compound, symmetry, case, functional, remark, result
PdLaAs, P6₃/mmc, -, r²SCAN with spin–orbit coupling, "The undoped crystal's own electrons and holes change the coefficient by 10 μV/K or more up to 10²⁰ per cm³ at 300 K, up to 10²⁰ at 600 K and up to 10²⁰ at 900 K, and the second set's often at heavier doping and lower temperature too. Those values, of which some even have their sign reversed, hang on the overlap, and on giving electrons and holes the same relaxation time. r2SCAN can close a real gap. HSE06 gives these bands no gap", undoped thermopower S at 300 K with relaxation time inversely proportional to the DOS 87 μV/K; undoped thermopower S at 600 K with relaxation time inversely proportional to the DOS 85 μV/K; undoped thermopower S at 900 K with relaxation time inversely proportional to the DOS 68 μV/K
boron nitride, Fmm2, electron carriers, r²SCAN with spin–orbit coupling, -, thermoelectric power (TEP) at 600 K with doping of 1e+18 per cubic centimetre -540 μV/K; thermoelectric power (TEP) at 600 K with doping of 1e+19 per cubic centimetre -344 μV/K; thermoelectric power (TEP) at 600 K with doping of 1e+20 per cubic centimetre -161 μV/K; thermoelectric power (TEP) at 600 K with doping of 1e+21 per cubic centimetre -48 μV/K